HSE gives neutral V_{Sb} in Cs2TiSb2 (space group Ibam, No. 72) (30-atom cell) a calculated widest gap near the Fermi level of 0.906 eV, a calculated gap between filled and empty levels of 0.906 eV, a net spin moment of the cell of 3 μB and a largest spin moment on one atom of 1.212 μB. GW (G0W0 from r²SCAN) predicts that RbReO4 (space group I41/a) has a calculated widest gap near the Fermi level of 7.472 eV and a calculated gap between filled and empty levels of 7.472 eV.